First-principles data

Task: estimate the r2SCAN result for YMgAuO$_3$ [P3m1, #156].
Answer: unit-cell volume (Z = 2) 177.7 Å³